Simulation summary

r2SCAN meta-GGA predicts that Li$_2$MgPd$_2$In$_2$ (R$\bar{3}$m) has a palladium 4d density of states at the Fermi energy per eV per palladium atom of 0.16, an indium 5s density of states at the Fermi energy per eV per indium atom of 0.075 and an indium 5p density of states at the Fermi energy per eV per indium atom of 0.55.

r2SCAN meta-GGA predicts that Ca$_8$IrAu$_2$ (Cm) has a calcium 3d density of states at the Fermi energy per eV per calcium atom of 0.38, an iridium 5d density of states at the Fermi energy per eV per iridium atom of 0.14 and a gold 5d density of states at the Fermi energy per eV per gold atom of 0.032.

r2SCAN meta-GGA predicts that Sc$_4$RhCu$_2$Zn (R$\bar{3}$m) has a scandium 3d density of states at the Fermi energy per eV per scandium atom of 0.73, a rhodium 4d density of states at the Fermi energy per eV per rhodium atom of 0.22, a copper 3d density of states at the Fermi energy per eV per copper atom of 0.13 and a zinc 3d density of states at the Fermi energy per eV per zinc atom of 0.015.

r2SCAN meta-GGA gives Mg$_2$AgAl (Amm2) a silver 4d density of states at the Fermi energy per eV per silver atom of 0.036 and an aluminum 3p density of states at the Fermi energy per eV per aluminum atom of 0.48.

r2SCAN meta-GGA predicts that K$_2$PuOs$_3$O$_{12}$ (C2) has a plutonium 6d density of states at the Fermi energy per eV per plutonium atom of 0.067, a plutonium 5f density of states at the Fermi energy per eV per plutonium atom of 0.67, an osmium 5d density of states at the Fermi energy per eV per osmium atom of 0.98 and an oxygen 2p density of states at the Fermi energy per eV per oxygen atom of 0.21.

r2SCAN meta-GGA gives HfZrTiNi$_2$Pd$_2$As$_4$ (Pm) a hafnium 5d density of states at the Fermi energy per eV per hafnium atom of 0.23, a zirconium 4d density of states at the Fermi energy per eV per zirconium atom of 0.23, a titanium 3d density of states at the Fermi energy per eV per titanium atom of 0.56, a nickel 3d density of states at the Fermi energy per eV per nickel atom of 0.21, a palladium 4d density of states at the Fermi energy per eV per palladium atom of 0.078 and an arsenic 4s density of states at the Fermi energy per eV per arsenic atom of 0.006.

r2SCAN meta-GGA predicts that ZrNb$_2$V$_9$ (R$\bar{3}$m) has a zirconium 4d density of states at the Fermi energy per eV per zirconium atom of 0.48, a niobium 4d density of states at the Fermi energy per eV per niobium atom of 0.86 and a vanadium 3d density of states at the Fermi energy per eV per vanadium atom of 1.12.

r2SCAN meta-GGA predicts that Y$_2$RuPd (P4/mmm) has an yttrium 4d density of states at the Fermi energy per eV per yttrium atom of 0.40, a ruthenium 4d density of states at the Fermi energy per eV per ruthenium atom of 0.43 and a palladium 4d density of states at the Fermi energy per eV per palladium atom of 0.20.

r2SCAN meta-GGA gives Cs$_2$Mo$_{15}$S$_{19}$ (R$\bar{3}$c) a molybdenum 4d density of states at the Fermi energy per eV per molybdenum atom of 0.63 and a sulfur 3p density of states at the Fermi energy per eV per sulfur atom of 0.22.

r2SCAN meta-GGA gives Ca2Sc4As3O2 (I4/mmm) a calcium 3d density of states at the Fermi energy per eV per calcium atom of 0.20, a scandium 3d density of states at the Fermi energy per eV per scandium atom of 0.84, an arsenic 4s density of states at the Fermi energy per eV per arsenic atom of 0.003, an arsenic 4p density of states at the Fermi energy per eV per arsenic atom of 0.048 and an oxygen 2p density of states at the Fermi energy per eV per oxygen atom of 0.048.

r2SCAN meta-GGA predicts that ScHf2Al6 (P6/mmm) has a scandium 3d density of states at the Fermi energy per eV per scandium atom of 0.50, a hafnium 5d density of states at the Fermi energy per eV per hafnium atom of 0.68 and an aluminum 3p density of states at the Fermi energy per eV per aluminum atom of 0.13.

r2SCAN meta-GGA gives LaNi$_2$Ge$_2$ (I4/mmm) a lanthanum 5d density of states at the Fermi energy per eV per lanthanum atom of 0.87, a lanthanum 4f density of states at the Fermi energy per eV per lanthanum atom of 0.073, a nickel 3d density of states at the Fermi energy per eV per nickel atom of 0.95, a germanium 4s density of states at the Fermi energy per eV per germanium atom of 0.042 and a germanium 4p density of states at the Fermi energy per eV per germanium atom of 0.44.

r2SCAN meta-GGA gives RuRhCuSi (F$\bar{4}$3m) a ruthenium 4d density of states at the Fermi energy per eV per ruthenium atom of 1.94, a rhodium 4d density of states at the Fermi energy per eV per rhodium atom of 0.98, a copper 3d density of states at the Fermi energy per eV per copper atom of 0.73 and a silicon 3p density of states at the Fermi energy per eV per silicon atom of 0.13.

r2SCAN meta-GGA gives Ca$_6$Ge$_2$ON (Fm$\bar{3}$m) a calcium 3d density of states at the Fermi energy per eV per calcium atom of 0.28, a germanium 4s density of states at the Fermi energy per eV per germanium atom of 0.005, a germanium 4p density of states at the Fermi energy per eV per germanium atom of 1.45, an oxygen 2p density of states at the Fermi energy per eV per oxygen atom of 0.027 and a nitrogen 2p density of states at the Fermi energy per eV per nitrogen atom of 0.074.

r2SCAN meta-GGA gives NbNiRuPt (Pmmm) a niobium 4d density of states at the Fermi energy per eV per niobium atom of 0.18, a nickel 3d density of states at the Fermi energy per eV per nickel atom of 0.48, a ruthenium 4d density of states at the Fermi energy per eV per ruthenium atom of 0.49 and a platinum 5d density of states at the Fermi energy per eV per platinum atom of 0.23.

r2SCAN meta-GGA gives La3Fe4Al2 (C2/m) a lanthanum 5d density of states at the Fermi energy per eV per lanthanum atom of 0.61, a lanthanum 4f density of states at the Fermi energy per eV per lanthanum atom of 0.073, an iron 3d density of states at the Fermi energy per eV per iron atom of 0.70 and an aluminum 3p density of states at the Fermi energy per eV per aluminum atom of 0.32.

r2SCAN meta-GGA gives Ba$_2$Mg$_3$Zn$_6$ (Cmmm) a barium 5d density of states at the Fermi energy per eV per barium atom of 1.16 and a zinc 3d density of states at the Fermi energy per eV per zinc atom of 0.006.

r2SCAN meta-GGA gives Hf$_6$O (P$\bar{3}$1m) a hafnium 5d density of states at the Fermi energy per eV per hafnium atom of 0.46 and an oxygen 2p density of states at the Fermi energy per eV per oxygen atom of 0.021.

r2SCAN meta-GGA gives Sr$_2$In$_2$Ga (C2/m) a strontium 4d density of states at the Fermi energy per eV per strontium atom of 0.30, an indium 5s density of states at the Fermi energy per eV per indium atom of 0.023, an indium 5p density of states at the Fermi energy per eV per indium atom of 0.38, a gallium 4s density of states at the Fermi energy per eV per gallium atom of 0.011 and a gallium 4p density of states at the Fermi energy per eV per gallium atom of 0.22.

r2SCAN meta-GGA gives Sc$_2$RuAg (P4/mmm) a scandium 3d density of states at the Fermi energy per eV per scandium atom of 0.46, a ruthenium 4d density of states at the Fermi energy per eV per ruthenium atom of 0.22 and a silver 4d density of states at the Fermi energy per eV per silver atom of 0.048.

r2SCAN meta-GGA gives ZrMnNi4 (F-43m) a zirconium 4d density of states at the Fermi energy per eV per zirconium atom of 0.48, a manganese 3d density of states at the Fermi energy per eV per manganese atom of 0.46 and a nickel 3d density of states at the Fermi energy per eV per nickel atom of 0.48.

r2SCAN meta-GGA gives Mg4AuZn3 (R-3m) a gold 5d density of states at the Fermi energy per eV per gold atom of 0.041 and a zinc 3d density of states at the Fermi energy per eV per zinc atom of 0.004.

r2SCAN meta-GGA predicts that LaAgSn$_2$ (Cmcm) has a lanthanum 5d density of states at the Fermi energy per eV per lanthanum atom of 0.56, a lanthanum 4f density of states at the Fermi energy per eV per lanthanum atom of 0.098, a silver 4d density of states at the Fermi energy per eV per silver atom of 0.045, a tin 5s density of states at the Fermi energy per eV per tin atom of 0.056 and a tin 5p density of states at the Fermi energy per eV per tin atom of 0.22.

r2SCAN meta-GGA gives Y$_5$Ir$_3$ (P4/ncc) an yttrium 4d density of states at the Fermi energy per eV per yttrium atom of 0.70 and an iridium 5d density of states at the Fermi energy per eV per iridium atom of 0.18.

r2SCAN meta-GGA gives Sr2Ni15Cu2 (R-3m) a strontium 4d density of states at the Fermi energy per eV per strontium atom of 0.18, a nickel 3d density of states at the Fermi energy per eV per nickel atom of 1.06 and a copper 3d density of states at the Fermi energy per eV per copper atom of 0.18.

r2SCAN meta-GGA gives GaZr$_4$S$_8$ (F$\bar{4}$3m) a gallium 4s density of states at the Fermi energy per eV per gallium atom of 0.17, a gallium 4p density of states at the Fermi energy per eV per gallium atom of 0.12, a zirconium 4d density of states at the Fermi energy per eV per zirconium atom of 1.23 and a sulfur 3p density of states at the Fermi energy per eV per sulfur atom of 0.11.

r2SCAN meta-GGA gives TiW (Cmmm) a titanium 3d density of states at the Fermi energy per eV per titanium atom of 1.12 and a tungsten 5d density of states at the Fermi energy per eV per tungsten atom of 0.74.

r2SCAN meta-GGA gives Sr$_3$Al$_5$ (P6$_3$/mmc) a strontium 4d density of states at the Fermi energy per eV per strontium atom of 0.33 and an aluminum 3p density of states at the Fermi energy per eV per aluminum atom of 0.30.

r²SCAN+rVV10 gives Sr3La2PuTe6 (C2/m) a strontium 4d density of states at the Fermi energy per eV per strontium atom of 0.30, a lanthanum 5d density of states at the Fermi energy per eV per lanthanum atom of 1.12, a lanthanum 4f density of states at the Fermi energy per eV per lanthanum atom of 0.15, a plutonium 6d density of states at the Fermi energy per eV per plutonium atom of 0.39, a plutonium 5f density of states at the Fermi energy per eV per plutonium atom of 1.24 and a tellurium 5s density of states at the Fermi energy per eV per tellurium atom of 0.003.

r2SCAN meta-GGA gives Ti4Ni3Pt2 (C2/m) a titanium 3d density of states at the Fermi energy per eV per titanium atom of 1.19, a nickel 3d density of states at the Fermi energy per eV per nickel atom of 0.61 and a platinum 5d density of states at the Fermi energy per eV per platinum atom of 0.29.

r2SCAN meta-GGA gives Au$_2$Sn (I4/mmm) a gold 5d density of states at the Fermi energy per eV per gold atom of 0.076, a tin 5s density of states at the Fermi energy per eV per tin atom of 0.10 and a tin 5p density of states at the Fermi energy per eV per tin atom of 0.36.

r2SCAN meta-GGA gives YNi$_3$Cu$_9$ (C2/m) an yttrium 4d density of states at the Fermi energy per eV per yttrium atom of 0.51, a nickel 3d density of states at the Fermi energy per eV per nickel atom of 0.71 and a copper 3d density of states at the Fermi energy per eV per copper atom of 0.12.